First-principles data

r²SCAN+rVV10 predicts that C12H11Cl2N3Zn in P-1, no. 2 has a Vzz(Zn) of -3.98 ×10²¹ V/m², an asymmetry parameter η of the Zn EFG tensor of 0.62, a Zn quadrupolar coupling constant CQ (absolute value) of 11.7 MHz and a highest NQR transition frequency for Zn of 3.30 MHz.

DFT-r2SCAN gives RaSrF4 in I41/amd a Vzz(Ra) of 11.5 ×10²¹ V/m², an asymmetry parameter η of the Ra EFG tensor of 0.00, a Vzz(Sr) of -1.08 ×10²¹ V/m², an asymmetry parameter η of the Sr EFG tensor of 0.00, a Sr quadrupolar coupling constant CQ (absolute value) of 7.93 MHz and a highest NQR transition frequency for Sr of 1.32 MHz.

r²SCAN+rVV10 gives Sr3Y3MgTe8 in R-3m, no. 166 a Vzz(Mg) of -0.04 ×10²¹ V/m², an asymmetry parameter η of the Mg EFG tensor of 0.00, a Mg quadrupolar coupling constant CQ (absolute value) of 0.201 MHz and a highest NQR transition frequency for Mg of 0.060 MHz.

DFT-r2SCAN predicts that Ba3Mg7Zn2 in R-3m has a Vzz(Zn) of -1.57 ×10²¹ V/m², an asymmetry parameter η of the Zn EFG tensor of 0.00, a Zn quadrupolar coupling constant CQ (absolute value) of 4.62 MHz and a highest NQR transition frequency for Zn of 1.39 MHz.

DFT-r2SCAN predicts that AgIn6Sn3 in P2_1/m, no. 11 has a Vzz(Ag) of -2.85 ×10²¹ V/m² and an asymmetry parameter η of the Ag EFG tensor of 0.45.

DFT-r2SCAN gives SrTi2F10 in C2/c a Vzz(Sr) of -2.13 ×10²¹ V/m², an asymmetry parameter η of the Sr EFG tensor of 0.34, a Sr quadrupolar coupling constant CQ (absolute value) of 15.7 MHz, a highest NQR transition frequency for Sr of 2.60 MHz, a Vzz(Ti) of -2.61 ×10²¹ V/m² and an asymmetry parameter η of the Ti EFG tensor of 0.95.

r²SCAN+rVV10 gives Ba2AlSnTe5 in Cmc2_1, no. 36 a Vzz(Al) of -1.03 ×10²¹ V/m², an asymmetry parameter η of the Al EFG tensor of 0.60, an Al quadrupolar coupling constant CQ (absolute value) of 3.64 MHz, a highest NQR transition frequency for Al of 1.03 MHz, a Vzz(Sn) of -4.60 ×10²¹ V/m² and an asymmetry parameter η of the Sn EFG tensor of 0.21.

r²SCAN+U predicts that Bi2FeF11 in Ibam has a Vzz(Bi) of 11.0 ×10²¹ V/m², an asymmetry parameter η of the Bi EFG tensor of 0.20, a Bi quadrupolar coupling constant CQ (absolute value) of 112 MHz, a highest NQR transition frequency for Bi of 18.6 MHz, a Vzz(Fe) of 10.7 ×10²¹ V/m² and an asymmetry parameter η of the Fe EFG tensor of 0.33.